r²SCAN run on Ca3NiSn3 (C2/m) finished: Ni–Sn nearest-neighbor distance = 2.59 Å, nearest-neighbour Sn–Sn distance = 2.90 Å, Ca–Sn nearest-neighbor distance = 3.15 Å
r²SCAN+SOC run on half-Heusler ZrNiGe (F-43m), holes (remark: The undoped crystal's own electrons and holes change the coefficient by 10 μV/K or more up to 10¹⁸ per cm³ at 600 K and up to 10¹⁹ at 900 K, and the second set's often at heavier doping and lower temperature too. Those values, of which some even have their sign reversed, hang on the gap, and on giving electrons and holes the same relaxation time. HSE06 gives these bands a gap of 0.82 eV) finished: 300 K Seebeck coefficient when doped to 1e+18 carriers per cubic centimeter = 626 uV/K, 300 K Seebeck coefficient when doped to 1e+19 carriers per cubic centimeter = 428 uV/K, 300 K Seebeck coefficient when doped to 1e+20 carriers per cubic centimeter = 235 uV/K, 300 K Seebeck coefficient when doped to 1e+21 carriers per cubic centimeter = 76 uV/K
r²SCAN+rVV10 and r²SCAN run on YInTe3 (Ama2) finished: electron polaron coupling constant α = 0.685, binding energy of the electron polaron = 15 meV, electron effective mass including polaronic renormalisation = 0.36 mₑ, Fröhlich electron-phonon coupling parameter for holes = 0.765, h⁺ polaron binding energy = 16 meV, m* (hole polaron) = 0.41 mₑ
r²SCAN run on Sc5Zr4 (I4/mmm) finished: D(E_F) = 1.27 per eV per atom
r²SCAN run on VAlAsO (P4/nmm) finished: Drude plasma frequency = 2.95 eV, Fermi velocity v_F (rms) = 3.42 ×10⁵ m/s, λ × ρ_0 = 21.7 ×10⁻¹⁶ Ω m², lowest plasma frequency ω_p = 1.51 eV, max. plasma freq. = 3.45 eV, figure of merit ρλ along the optimal transport axis = 17.0 ×10⁻¹⁶ Ω m²
r²SCAN run on NbCoIrZn (F-43m) finished: volume dependence of the magnetic moment, ∂ln m/∂ln V = 1.10, B = 217 GPa
r²SCAN run on Fe56Ni20Nb16Co8 glass (remark: a learned potential made the glass; some cells are partly ordered; this method failed its lab check) finished: lattice component of the thermal conductivity at 300 K = 0.85 W m⁻¹ K⁻¹
r²SCAN+U run on RbNp2Cl11 (Ibam) finished: ⟨q_Bader⟩(Rb) = 0.91 e, ⟨q_Bader⟩(Np) = 2.41 e, ⟨q_Bader⟩(Cl) = -0.52 e
time-dependent r²SCAN run on IrAl5 (I4/mcm) finished: position of the main maximum of −Im(1/ε) in TD-DFT = 16.9 eV
r²SCAN+U run on Cs4BiCu6SbF22 (P1) finished: G = 15 GPa, Young's modulus E = 39 GPa
r²SCAN+rVV10 run on W(110) on a Ti-terminated Ti3AlC2(0001) substrate finished: work of separation (WoS) = 5.12 J/m², work of adhesion W_ad (at most 2γ_metal) = 5.12 J/m², wetting angle = 72.0 degrees, film–substrate separation = 2.46 Å
r²SCAN run on Sr3Rh3Ga8 (Immm) finished: D(E_F) = 0.52 per eV per atom
GW (G0W0@r²SCAN) run on Pb2Zn3Se3Te2 (R3m), at 1 GPa finished: calculated bandgap energy = 0.89 eV
r²SCAN run on chalcopyrite MgSiAs2 finished: average phonon frequency of the Mg atoms = 241 cm-1, average phonon frequency of the Si atoms = 338 cm-1, average phonon frequency of the As atoms = 168 cm-1
r²SCAN run on Sm4Si2O7Se3 (I41/amd) finished: mean atomic volume = 16.0 Å3/atom
r²SCAN+rVV10 with HSE06 band edges run on RuO2(110) (P42/mnm) deposited on SiO2(001) (P41212) (remark: this method failed a lab check: a barrier's change between two metals on one substrate) finished: Schottky barrier Φ_n = 4.70 eV, Schottky barrier Φ_p = 2.85 eV